We ran r2SCAN with HSE06 band edges on interstitial Mo in zinc-blende CdS in F-43m (remark: further charges may be stable) and found that its relaxation energy (electron capture at charge +3) is 0.54 eV and its emission width at 300 K (electron capture at charge +3) is 0.41 eV.